crystal & space group & method & result \\
\hline
Na4BaSb2 & R-3m & B3PW91 & volume of the conventional unit cell (hexagonal axes, 21 atoms) 671.9 Å³; volume per atom 32.00 Å³ \\
InAlSnO5 & C2/m & r2SCAN+rVV10 & volume of the conventional unit cell 437.4 Å³; number of atoms in the cell 32; volume per atom 13.67 Å³ \\
SbTeSe4 & P2/m & rev-vdW-DF2 & volume of the conventional unit cell 161.2 Å³; number of formula units Z 1; volume per atom 26.87 Å³ \\
ordered GaP0.5Sb0.5 & R3m & PET-MAD-S 1.6 (machine-learned potential) & volume of the conventional unit cell (hexagonal axes) 585.5 Å³; number of atoms in the cell 24 \\
Ti2NbSb & P4/mmm & MS-B86bl & volume of the conventional unit cell 72.27 Å³; number of atoms in the cell 4 \\
Rb2CuRhBr6 & I4/m & r2SCAN+rVV10 & volume of the conventional unit cell 542.4 Å³; number of atoms in the cell 20 \\
Zr12C6AsP2Se3 & P-62m & HSE06 hybrid DFT & volume of the conventional unit cell 384.3 Å³; number of formula units Z 1 \\
Ta3Mo5 & P4/mmm & GGA-PBEsol & volume of the conventional unit cell (Z = 1) 128.6 Å³ \\
ScInZr2S6 & P63/mcm & r2SCAN+rVV10 & volume of the conventional unit cell (20 atoms) 527.8 Å³; volume per atom 26.39 Å³ \\
Sr4CoNbO8 & Cmmm & r2SCAN+U & volume of the conventional unit cell (Z = 2) 376.0 Å³; volume per atom 13.43 Å³ \\
LiAlC & Pnma & r2SCAN meta-GGA & volume of the conventional unit cell (Z = 4) 119.9 Å³ \\
In2GaAl2N5 & R3m & SevenNet-0 (machine-learned potential) & volume of the conventional unit cell (hexagonal axes) 389.1 Å³; number of atoms in the cell 30 \\
RbZr4N5 & P63mc & r2SCAN+rVV10 & volume of the conventional unit cell 272.8 Å³; number of atoms in the cell 20 \\
Si2CO6 & C222 & MACE-MPA-0+D3(BJ) (machine-learned potential) & volume of the conventional unit cell (18 atoms) 210.6 Å³ \\
L12 Ni3Sn & - & vdW-DF3-opt1 & volume of the conventional unit cell 50.07 Å³; number of formula units Z 1 \\
tetratantalum hafnium pentacarbide (HfTa4C5) & C2/m & GGA-PBEsol & volume of the conventional unit cell 223.5 Å³; number of atoms in the cell 20 \\